Computed values

When Be₅Rh₆As (Cmmm, #65) is calculated with r2SCAN, the E_above_hull is 0.0 meV atom⁻¹, the cohesive energy of the solid is 5.19 eV atom⁻¹, the Fermi-level density of states is 0.22 per eV per atom, the bare linear specific-heat coefficient γ_b is 6.2 mJ/(mol K²) and the crystal density is 9.16 g/cm^3.

We ran PBEsol+DMFT on MoTaS₂Te₂ (P3m1, #156) and found that its γ is 14.562 mJ/(mol K²).

When Hf₂BiYO₈ (P1̄, #2) is calculated with r2SCAN, harmonic, at constant volume, the isochoric heat capacity at 298 K from r2SCAN harmonic lattice dynamics is 233 J/(mol K).

When TiAl (Pnma) is calculated with PBEsol, the wavenumber of the lowest-lying optical phonon at the Brillouin zone centre (negative if imaginary) is 152.5 cm^-1, the mean coefficient of linear thermal expansion at room temperature is 9.221 ppm/°C, the average Grüneisen parameter at room temperature is 1.420, the C_p at room temperature is 45.46 J/(mol K) and the entropy at 298.15 K is 47.06 J/(mol K). Measurements on TiAl (δ) find a standard entropy of 52.3 J/(mol K) (298 K). Measurements on TiAl (L1_0, P4/mmm) find a linear thermal expansion coefficient of 11 10⁻⁶/K. Measurements on TiAl (P4/mmm) find a heat capacity of 49.24 J/(mol K) (298 K).

When WInMg₂O₆ (P1, #1) is calculated with r2SCAN+U, the vibrational contribution to the entropy at 50 K is 8 J/(mol K), the vibrational contribution to the entropy at 100 K is 37 J/(mol K), the vibrational contribution to the entropy at 200 K is 110 J/(mol K), the vibrational contribution to the entropy at 298 K is 177 J/(mol K), the vibrational contribution to the entropy at 600 K is 326 J/(mol K) and the vibrational contribution to the entropy at 1000 K is 447 J/(mol K).

When SeO₂ (P2₁2₁2₁, #19) is calculated with PBEsol, the wavenumber of the lowest-lying optical phonon at the Brillouin zone centre (negative if imaginary) is 52.60 cm^-1, the mean coefficient of linear thermal expansion at room temperature is 37.14 ppm/°C, the average Grüneisen parameter at room temperature is 0.854, the C_p at room temperature is 59.67 J/(mol K) and the entropy at 298.15 K is 71.01 J/(mol K). As measured, SeO2 (P42/mbc) has a heat capacity of 58.23 J/(mol K) (298.15 K, low-temperature calorimetry) and a standard entropy of 66.72 J/(mol K) (298 K).

We ran PBEsol+DMFT on Ni₂PtSi₄ (R3̄m, #166) (at 3 gigapascals) and found that its γ is 4.431 mJ/(mol K²).

We ran r2SCAN+rVV10 on amorphous LuO (atomic ratio Lu:O = 40:60) (remark: a learned potential made the glass) and found that its phonon entropy S_ph (T = 300 K) is 2.91 k_B per atom and its ZPE is 56.4 meV atom⁻¹.

When Rh₄MgY₃ (R3̄m, #166) is calculated with r2SCAN, the E_above_hull is 0.0 meV atom⁻¹, the cohesive energy of the solid is 5.28 eV atom⁻¹, the Fermi-level density of states is 0.34 per eV per atom, the bare linear specific-heat coefficient γ_b is 6.48 mJ/(mol K²) and the crystal density is 7.80 g/cm^3.

When Mo₂Ta (I4/mmm, #139) is calculated with r2SCAN, harmonic, the edge wavenumber ratio ν_high/ν_low for the first gap in the r2SCAN lattice vibration spectrum (1 in the absence of a gap) is 1, the zero-point energy (ZPE) calculated with r2SCAN is 35.1 meV atom⁻¹ and the lattice vibrational entropy (r2SCAN, T = 298 K) is 88.2 J/(mol K).

When LaSeF (P-6m2) is calculated with r2SCAN, the vibrational contribution to the entropy at 50 K is 10.2 J/(mol K), the vibrational contribution to the entropy at 100 K is 34.2 J/(mol K), the vibrational contribution to the entropy at 200 K is 73.5 J/(mol K), the vibrational contribution to the entropy at 298 K is 100.5 J/(mol K), the vibrational contribution to the entropy at 600 K is 150.9 J/(mol K) and the vibrational contribution to the entropy at 1000 K is 188.7 J/(mol K).

When Lu2AsPO8 (I-4m2) is calculated with r2SCAN, the mean coefficient of linear thermal expansion at room temperature is 4.258 ppm/°C, the linear thermal expansion coefficient perpendicular to the c axis at room temperature is 3.769 ppm/°C, the linear thermal expansivity along c at room temperature is 5.236 ppm/°C, the average Grüneisen parameter at room temperature is 0.820, the C_p at room temperature is 209.3 J/(mol K) and the entropy at 298.15 K is 213.8 J/(mol K).

We ran r2SCAN on Rh₉WSc₂ (P4/mmm, #123) and found that its E_above_hull is 16 meV atom⁻¹, its cohesive energy of the solid is 5.95 eV atom⁻¹, its Fermi-level density of states is 0.88 per eV per atom, its bare linear specific-heat coefficient γ_b is 24.8 mJ/(mol K²), its crystal density is 11.4 g/cm^3 and its spin-orbit-corrected formation energy per atom is -0.528 eV atom⁻¹.

When AlAgCuZr (F4̄3m, #216) is calculated with r2SCAN, the E_above_hull is 121 meV atom⁻¹, the cohesive energy of the solid is 4.25 eV atom⁻¹, the Fermi-level density of states is 0.32 per eV per atom, the bare linear specific-heat coefficient γ_b is 3.00 mJ/(mol K²) and the crystal density is 7.28 g/cm^3.

When Pd₁₂Ti₃Sc (P4/mmm, #123) is calculated with r2SCAN, the E_above_hull is 0.0 meV atom⁻¹, the cohesive energy of the solid is 4.93 eV atom⁻¹, the Fermi-level density of states is 0.11 per eV per atom, the bare linear specific-heat coefficient γ_b is 4.0 mJ/(mol K²) and the crystal density is 10.16 g/cm^3.

We ran r2SCAN on amorphous Ni66B15P11Si8 (remark: a learned potential made the glass) and found that its DOS(E_F) is 0.45 per eV per atom and its γ_band is 1.3 ×10⁻⁴ k_B/K per atom.